First-principles data

Calculations on neutral antisite tungsten on the tellurium sublattice (W_{Te}) (site 5 of 7) in trigonal ordered W0.25Mo0.75Se0.25Te1.75 (P3m1, No. 156) (36-atom supercell) with rVV10 yield a mean radial shift ⟨Δr⟩ of the defect's first neighbours (negative if inward) of -0.171 Å and a maximum host-atom displacement of 0.171 Å. With DFT-PBEsol, we obtain for a neutral magnesium-site vacancy (V_{Mg}) in cubic ordered Mg0.75Zn0.25O (Pm-3m, No. 221) (32-atom supercell) a mean radial shift ⟨Δr⟩ of the defect's first neighbours (negative if inward) of 0.112 Å and a maximum host-atom displacement of 0.126 Å. With DFT-PBEsol, we obtain for a neutral oxygen-site vacancy (V_{O}) (site 2 of 4) in trigonal ordered Mg0.25Zn0.75O (P3m1, No. 156) (32-atom supercell) a mean radial shift ⟨Δr⟩ of the defect's first neighbours (negative if inward) of -0.102 Å and a maximum host-atom displacement of 0.156 Å. Calculations on neutral antisite selenium on the tellurium sublattice (Se_{Te}) (site 2 of 5) in monoclinic BiSb3SeTe5 (Cm, No. 8) (30-atom supercell) with PBE+D3(BJ) yield a mean radial shift ⟨Δr⟩ of the defect's first neighbours (negative if inward) of -0.065 Å and a maximum host-atom displacement of 0.065 Å. With DFT-PBEsol, we obtain for a neutral silicon-site vacancy (V_{Si}) (next to 4 Ni) in orthorhombic CoNi3Si8 (Cmmm, No. 65) (24-atom supercell) a mean radial shift ⟨Δr⟩ of the defect's first neighbours (negative if inward) of 0.033 Å and a maximum host-atom displacement of 0.059 Å. With DFT-PBEsol, we obtain for a neutral carbon-site vacancy (V_{C}) (next to 3 Hf and 3 Mo) in rhombohedral Hf2Zr2MoC5 (R-3m, No. 166) (30-atom supercell) a mean radial shift ⟨Δr⟩ of the defect's first neighbours (negative if inward) of 0.173 Å and a maximum host-atom displacement of 0.268 Å. Calculations on neutral antisite titanium on the barium sublattice (Ti_{Ba}) in cubic ordered BaZr0.5Ti0.5O3 (Fm-3m, No. 225) (30-atom supercell) with DFT-PBEsol yield a mean radial shift ⟨Δr⟩ of the defect's first neighbours (negative if inward) of -0.042 Å and a maximum host-atom displacement of 0.594 Å. With DFT-PBE, we obtain for neutral antisite cobalt on the palladium sublattice (Co_{Pd}) in L12-ordered CoPd3 (32-atom supercell) a mean radial shift ⟨Δr⟩ of the defect's first neighbours (negative if inward) of -0.046 Å and a maximum host-atom displacement of 0.052 Å. With PBE+D3(BJ), we obtain for a neutral S vacancy (site 3 of 3) in Mo2S3Se (P-3m1) (36-atom cell) a mean radial shift ⟨Δr⟩ of the defect's first neighbours (negative if inward) of -0.004 Å and a maximum host-atom displacement of 0.077 Å. With DFT-PBE, we obtain for a neutral Ga-on-Sb antisite (next to 6 Li and 5 Zn) in Li2Zn2GaSb (Pm) (36-atom cell) a mean radial shift ⟨Δr⟩ of the defect's first neighbours (negative if inward) of -0.148 Å and a maximum host-atom displacement of 0.579 Å. With DFT-PBE, we obtain for a neutral silicon-site vacancy (V_{Si}) (next to 3 C) in trigonal Si2CGe (P3m1, No. 156) (32-atom supercell) a mean radial shift ⟨Δr⟩ of the defect's first neighbours (negative if inward) of 0.066 Å and a maximum host-atom displacement of 1.957 Å.